Computed values

1. LaZrSb (P4/nmm): r²SCAN+rVV10 number of electrons in occupied 5d states per La atom 2.3, band center ε_5d − EF of occupied La states -1.92 eV, number of electrons in occupied 4f states per La atom 0.1, band center ε_4f − EF of occupied La states -1.63 eV, number of electrons in occupied 4d states per Zr atom 3.1, band center ε_4d − EF of occupied Zr states -1.38 eV
2. Ba3Si2P4 (C2/c): r²SCAN + SOC (remark: The undoped crystal's own electrons and holes change the coefficient by 10 μV/K or more up to 10¹⁹ per cm³ at 900 K, and the second set's often at heavier doping and lower temperature too. Those values, of which some even have their sign reversed, hang on the gap, and on giving electrons and holes the same relaxation time. r2SCAN usually makes a gap too narrow. HSE06 gives these bands a gap of 1.24 eV) S_undoped(600 K) with DOS scattering -732 μV/K, S_undoped(900 K) with DOS scattering -500 μV/K